{"compound": "Zn3TiO5", "space_group": "Pnma, #62", "method": "the learned potential PET-MAD, at its own relaxed structure and not DFT's", "V_0 (MLIP-relaxed structure) [Å3/atom]": 11.38, "formation energy ΔE_f with structures relaxed and evaluated by a machine-learned interatomic potential [eV per atom]": -2.190, "ML-potential decomposition energy (negative if stable, all structures relaxed with the same potential) [meV/atom]": 40}
{"compound": "MnGe3", "space_group": "Cmcm, #63", "method": "the learned potential PET-OMATPES, at its own relaxed structure and not DFT's", "V_0 (MLIP-relaxed structure) [Å3/atom]": 21.47, "formation energy ΔE_f with structures relaxed and evaluated by a machine-learned interatomic potential [eV per atom]": 0.117, "ML-potential decomposition energy (negative if stable, all structures relaxed with the same potential) [meV/atom]": 235}